Calculated properties

| Formula | Symmetry | Case | Functional | Minimum static SCPH frequency in the supercell at room temperature with a machine-learned potential corrected to r2SCAN [cm^-1] | Static frequency of the softest cell-doubling mode at room temperature (SCPH, r2SCAN-corrected potential) [cm^-1] | Static ω(Γ) of the lowest optical branch at room temperature (SCPH, ML potential corrected to r2SCAN) [cm^-1] | Lattice anharmonicity σ at room temperature calculated by SCPH with an r2SCAN+rVV10-corrected machine-learning force field | V(300 K) from SCPH with an ML potential corrected to r²SCAN [Å³/atom] | Vibrational free energy F_vib at room temperature (SCPH, r²SCAN-corrected ML potential) [meV/atom] |
|---|---|---|---|---|---|---|---|---|---|
| CdAs4 | P4_12_12, #92 | temperature: 300 | self-consistent phonons (a learned potential corrected by r²SCAN+rVV10, on DFT's structure as the potential relaxed it when warm) | 15 | 15 | 20 | 0.22 | 24.36 | -37.5 |